First-principles data

At the r2SCAN level, PaFeCsN3 (#11) shows an average partial charge on cesium by Bader partitioning of 0.78 e, an average partial charge on iron by Bader partitioning of 1.16 e, an average partial charge on protactinium by Bader partitioning of 2.54 e and an average partial charge on nitrogen by Bader partitioning of -1.49 e.

According to r2SCAN+U, tetragonal K$_2$SrNp$_2$O$_7$ (I4/mmm) has an average partial charge on potassium by Bader partitioning of 0.86 e, an average partial charge on strontium by Bader partitioning of 1.66 e, an average partial charge on neptunium by Bader partitioning of 2.66 e and an average partial charge on oxygen by Bader partitioning of -1.24 e.

At the r2SCAN+rVV10 level, tetragonal Pu$_2$NiSb$_4$ (P$\bar{4}$m2) shows an average partial charge on plutonium by Bader partitioning of 1.36 e, an average partial charge on nickel by Bader partitioning of -0.51 e and an average partial charge on antimony by Bader partitioning of -0.55 e.

According to r2SCAN, tetragonal CaMn$_4$In$_8$ (I4/mmm) has an average partial charge on calcium by Bader partitioning of 1.36 e, an average partial charge on manganese by Bader partitioning of 0.29 e and an average partial charge on indium by Bader partitioning of -0.31 e.

At the r2SCAN level, TaNb5W4 (P4/mmm) shows an average partial charge on tantalum by Bader partitioning of -0.05 e, an average partial charge on niobium by Bader partitioning of 0.57 e and an average partial charge on tungsten by Bader partitioning of -0.70 e.

According to r2SCAN, orthorhombic In$_2$SiO$_5$ (Pnnm) has an average partial charge on indium by Bader partitioning of 2.01 e, an average partial charge on silicon by Bader partitioning of 3.31 e and an average partial charge on oxygen by Bader partitioning of -1.47 e.

According to r2SCAN+rVV10, triclinic C$_{16}$H$_{14}$N$_4$O$_5$ (P$\bar{1}$) has an average partial charge on carbon by Bader partitioning of 0.40 e, an average partial charge on hydrogen by Bader partitioning of 0.13 e, an average partial charge on oxygen by Bader partitioning of -0.91 e and an average partial charge on nitrogen by Bader partitioning of -0.90 e.

At the r2SCAN level, PaMnFeP2 (I-4m2) shows an average partial charge on protactinium by Bader partitioning of 1.71 e, an average partial charge on manganese by Bader partitioning of 0.22 e, an average partial charge on iron by Bader partitioning of -0.02 e and an average partial charge on phosphorus by Bader partitioning of -0.95 e.